{"formula": "4H-SiC", "case": "S(C)-O(C) associate", "xc": "DFT-HSE06", "pairing energy (> 0 is attractive) for (O(C)–S(C))²⁺ formed from O(C)⁰ + S(C)²⁺ [eV]": 1.18, "pairing energy (> 0 is attractive) for (O(C)–S(C))⁺ formed from O(C)⁰ + S(C)⁺ [eV]": 1.05, "pairing energy (> 0 is attractive) for (O(C)–S(C))⁰ formed from O(C)⁰ + S(C)⁰ [eV]": 0.96}
{"formula": "monoclinic HfO2", "case": "V(Hf)-F(O) associate", "xc": "DFT-HSE06", "remark": "the host may rearrange around F_O–v_Hf(+2); a lower state of F_O–v_Hf(+2) may be missing; v_Hf(+1) can rearrange into a lower defect; the host may rearrange around v_Hf(+1); a lower state of v_Hf(+1) may be missing", "pairing energy (> 0 is attractive) for Fermi level at the host's own trapped hole's level [eV]": -0.01}
{"formula": "α-Al2O3", "sg": "R-3c", "case": "Zr(Al)-C(Al) associate", "xc": "DFT-r2SCAN", "remark": "C_Al–Zr_Al(0) has rearranged away from the named sites", "pairing energy (> 0 is attractive) for (C(Al)–Zr(Al))⁰ formed from C(Al)⁻ + Zr(Al)⁺ [eV]": 2.05}
{"formula": "monoclinic ZrO2", "case": "Ge(Zr)-Al(Zr) associate", "xc": "DFT-HSE06", "remark": "the host may rearrange around Al_Zr–Ge_Zr(+2); the host may rearrange around Al_Zr(+1)", "pairing energy (> 0 is attractive) for (Al(Zr)–Ge(Zr))²⁺ formed from Al(Zr)⁺ + Ge(Zr)⁺ [eV]": 0.41}
{"formula": "quartz (SiO2)", "sg": "P3221", "case": "N(O)-Hf(Si) associate", "xc": "DFT-HSE06", "remark": "the host may rearrange around Hf_Si–N_O(+4); Hf_Si–N_O(+4) may not be converged", "pairing energy (> 0 is attractive) for p-type limit, E_F = E_v [eV]": 1.84}
{"formula": "rutile GeO2", "sg": "P42/mnm", "case": "Si on Ge's site next to a vacancy of O", "xc": "DFT-HSE06", "pairing energy (> 0 is attractive) for (Si(Ge)–V(O))²⁺ formed from Si(Ge)⁰ + V(O)²⁺ [eV]": 0.25, "pairing energy (> 0 is attractive) for (Si(Ge)–V(O))⁰ formed from Si(Ge)⁰ + V(O)⁰ [eV]": 0.12}
{"formula": "cubic CdTe", "case": "P(Te)-Ga(Cd) associate", "xc": "DFT-HSE06", "pairing energy (> 0 is attractive) for E_F = E_v + E_g/2 [eV]": 0.61, "pairing energy (> 0 is attractive) for n-type limit, E_F = E_c [eV]": 0.61, "pairing energy (> 0 is attractive) for neutral pair from neutral constituents [eV]": 2.12}
{"formula": "HfZrO4", "sg": "Pc", "case": "Y(Hf)-F(O) associate, long-range-ordered alloy", "xc": "DFT-HSE06", "pairing energy (> 0 is attractive) for E_F = E_v + E_g/2 [eV]": 0.38, "pairing energy (> 0 is attractive) for neutral pair from neutral constituents [eV]": 5.04}
{"formula": "wurtzite GaN", "sg": "P63mc", "case": "Ca on Ga's site next to interstitial H", "xc": "DFT-HSE06", "pairing energy (> 0 is attractive) for (Ca(Ga)–H(i))⁺ formed from Ca(Ga)⁰ + H(i)⁺ [eV]": 1.13, "pairing energy (> 0 is attractive) for (Ca(Ga)–H(i))⁰ formed from Ca(Ga)⁻ + H(i)⁺ [eV]": 1.58}
{"formula": "β-Ga2O3", "sg": "C2/m", "case": "Sn(Ga)-Mg(Ga) associate", "xc": "DFT-HSE06", "pairing energy (> 0 is attractive) for Fermi level at the host's own trapped hole's level [eV]": 0.03, "pairing energy (> 0 is attractive) for E_F = E_v + E_g/2 [eV]": 0.48, "pairing energy (> 0 is attractive) for n-type limit, E_F = E_c [eV]": 0.48, "pairing energy (> 0 is attractive) for neutral pair from neutral constituents [eV]": 3.87}